DFT results

Task: estimate the DFT (PBEsol) result for ScIr3B2 (P6/mmm, hexagonal).
Answer: unit cell volume (6 atoms) 76.69 Å³

Q: What does r2SCAN meta-GGA give for WTc2Si (Fm-3m, cubic)?
A: The cell volume is 223.7 Å³ and the number of atoms in the cell is 16.

Q: What does PET-OMat-S+D3(BJ) (machine-learned potential) give for C10H6S2 (P-1, triclinic)?
A: The unit cell volume (Z = 2) is 408.8 Å³.

Task: estimate the PET-MAD-S 1.6 (machine-learned potential) result for Al4P3As (Amm2, orthorhombic).
Answer: volume of the conventional unit cell 337.6 Å³ and number of formula units Z 2

Q: What does DFT (PBE) give for ScBN2 (P4/mmm, tetragonal)?
A: The volume of the conventional unit cell (Z = 1) is 37.40 Å³.

Task: estimate the r2SCAN meta-GGA result for AlMo6 (C2/m).
Answer: unit cell volume 217.3 Å³, number of formula units Z 2 and volume per atom 15.52 Å³

Task: estimate the HSE06 hybrid DFT result for CsCN (R3m, rhombohedral).
Answer: conventional cell volume (hexagonal axes, 9 atoms) 235.6 Å³

Task: estimate the optB86b-vdW result for B3As2Sb (P3m1, trigonal).
Answer: volume of the conventional unit cell (Z = 1) 92.23 Å³